With MACE-MPA-0 (machine-learned potential), we obtain for Ag2PbMo2O8 [R-3m] an atomic volume of 16.3 Å³ per atom.

Calculations on Zr₃Ir₂Sn₃ [#189] with r2SCAN yield an atomic volume of 20.2 Å³ per atom.

With r2SCAN+rVV10, we obtain for KCuBr₂F [#11] an atomic volume of 22.8 Å³ per atom.

Calculations on Cu₅Ge₄ [#5] with r2SCAN yield an atomic volume of 14.7 Å³ per atom.

With r2SCAN+rVV10, we obtain for Bi₃PoCl₇ [#156] an atomic volume of 33.0 Å³ per atom.

Calculations on Cu2TiVMo2O12 [P1] with r2SCAN yield an atomic volume of 11.1 Å³ per atom.

Calculations on Ti6NiPt [Pm-3] (1 + 1 superlattice) with r2SCAN yield an atomic volume of 15.4 Å³ per atom.

With r2SCAN, we obtain for HfZrFe10 [Pmmm] an atomic volume of 13.8 Å³ per atom.

With HSE06, we obtain for Y₂ZrAg₃ [#164] an atomic volume of 22.9 Å³ per atom.

Calculations on Ba₂CoGa [#160] (uniaxially strained by +0.5% along [112̄0]) with PBEsol yield an atomic volume of 33.2 Å³ per atom.

With r2SCAN, we obtain for ZnYGaSe₂STe [#1] (remark: doubtful: it relaxed to a cell whose proportions differ from the given one's by over 8%) an atomic volume of 27.8 Å³ per atom.

Calculations on Ag₂HgGeTe₄ [#82] with r2SCAN+D3(BJ)+SOC yield an atomic volume of 31.7 Å³ per atom.

With r2SCAN, we obtain for SrPd6Sb4 [P-6m2] an atomic volume of 19.9 Å³ per atom.

With BEEF-vdW, we obtain for ordered YTe₀.₅S₀.₅ [#194] an atomic volume of 25.1 Å³ per atom.

With r2SCAN, we obtain for Ba₄SrGa₅Sn [#187] an atomic volume of 30.4 Å³ per atom.

With r2SCAN+U+rVV10, we obtain for YFeF6 [C2/m] an atomic volume of 13.0 Å³ per atom.

Calculations on Ca₂RuH₆ [#225] with r2SCAN yield an atomic volume of 10.3 Å³ per atom.

Calculations on Y5Al2Bi2 [Cmce] with PBEsol yield an atomic volume of 27.3 Å³ per atom.

With r2SCAN, we obtain for WPd₄Pt₄ [#139] an atomic volume of 15.1 Å³ per atom.

With r2SCAN, we obtain for CsSrBr₃ [#62] an atomic volume of 41.1 Å³ per atom.

With r2SCAN, we obtain for Li₂ZnSnSeTe₃ [#8] an atomic volume of 29.4 Å³ per atom.

Calculations on Na₅CoO₂Te [#123] with r2SCAN yield an atomic volume of 20.4 Å³ per atom.

Calculations on SrFeBP₂O₈(OH)₂ [#15] with r2SCAN+U yield an atomic volume of 10.6 Å³ per atom.

Calculations on TiV2MoO6 [R3] (-2.4% biaxial strain in the (11-20) plane) with PET-OMat-S (machine-learned potential) yield an atomic volume of 11.0 Å³ per atom.